crystal	space group	system	theory	remark	result
NiFeLa2O6	R-3	-	PBEsol	doubtful: the cells may be in different spin or electronic states, so their differences needn't come from the stated change	reflectance at 589 nm 25.24 %; refractive index at a wavelength of 589 nm 1.718; extinction coefficient κ (λ = 589 nm) 1.343; refractive index at a wavelength of 193 nm 2.124; extinction coefficient κ (λ = 193 nm) 1.246
Fe2P-type Pt2Ge	P-62m	holes in the valence band	r²SCAN + spin-orbit coupling	The undoped crystal's own electrons and holes change the coefficient by 10 μV/K or more up to 10²¹ per cm³ at 300 K, up to 10²¹ at 600 K and up to 10²¹ at 900 K, and the second set's often at heavier doping and lower temperature too. Those values hang on the overlap, and on giving electrons and holes the same relaxation time. HSE06 gives these bands no gap	(S²σ/τ)_max at T = 300 K 0.28 ×10¹⁰ W/(m K² s); (S²σ/τ)_max at T = 600 K 1.1 ×10¹⁰ W/(m K² s); (S²σ/τ)_max at T = 900 K 2.2 ×10¹⁰ W/(m K² s)
FeCu8	I4/mmm	-	PBEsol	-	volume 11.4 Å^3/atom
In2PdSc (0 0 1)	Cmcm	3.6 Å film	r²SCAN	-	surface energy per unit area 1.35 J/m²
Sc3Ir2Ga3	P-62m	-	r²SCAN	-	bare plasma frequency ω_pl 4.01 eV; √⟨v_F²⟩ 5.03 ×10⁵ m/s; ρ·λ 16.4 ×10⁻¹⁶ Ω m²; minimum plasma frequency 3.38 eV; ω_p,max 5.04 eV; resistivity–mean free path product along the best axis 11.0 ×10⁻¹⁶ Ω m²
CuGd2CsTeS3	Cmcm	-	r²SCAN+rVV10	-	electron effective mass along the a axis 0.28 m0; electron effective mass along b 0.87 m0; c-axis electron effective mass 1.8 m0
SnCo8Fe7	Pm-3m	double counting: fixed, bands: pbesol, kelvin: 600	PBEsol+DMFT at 600 K with a fixed double counting, paramagnetic	-	paramagnetic DMFT band gap 0.0 eV; largest screened local moment along one axis from paramagnetic DMFT 2.50 μB; largest DMFT instantaneous local moment m_inst along the spin quantisation axis 2.73 μB
Pd4Ca2GeP3	P-4m2	-	r²SCAN	-	⟨V_Bader⟩(Ca) 13.3 Å3; ⟨V_Bader⟩(Pd) 18.8 Å3; ⟨V_Bader⟩(Ge) 16.9 Å3; ⟨V_Bader⟩(P) 18.7 Å3
CuTb3GeSe7	P63	-	r²SCAN	4f levels left out	rate of change of the band gap with pressure 15.9 meV/GPa; theoretical band-gap deformation potential dE_g/d ln V -0.87 eV; theoretical dE_g^dir/d ln V -0.97 eV; K 54.4 GPa
Mo2NaRbO4	R-3m	temperature: 300	r²SCAN+U	-	Γ_4ph/Γ_total of heat-carrying phonons at 300 K (r2SCAN+U, BTE) 12.9 %; Λ_50 (r2SCAN+U phonon BTE, 300 K) 26.4 nm
rhombohedral BaTiO3(11-20) on a monoclinic AlGa3N4(010) [wurtzite (11-20)] substrate	-	-	r²SCAN+rVV10	-	work of separation per unit area 1.64 J/m²; minimum interfacial distance 1.76 angstrom
MoNb11	Immm	-	PBEsol	-	D(E) averaged from about 0.4 eV below to about 0.4 eV above E_F 1.300 states/eV per atom